Computed values

Crystal, Method, Work of separation W_sep [J/m2], Shortest interfacial contact distance [Å], ΔΦ (LaH₂ relative to YGa₂) [eV]
cubic LaH₂ (111)/hexagonal YGa₂ (112̄0), r²SCAN+rVV10, 2.17, 2.25, -2.01